First-principles data

formula  symmetry  method  electronic density of states at the Fermi level N(E$_{F}$) [per eV per atom]
orthorhombic Ba$_{6}$Bi$_{3}$O  Cmc2$_{1}$  r²SCAN+rVV10  0.28
tetragonal Ni$_{12}$InSn$_{3}$  P4/mmm  DFT (r2SCAN)  0.63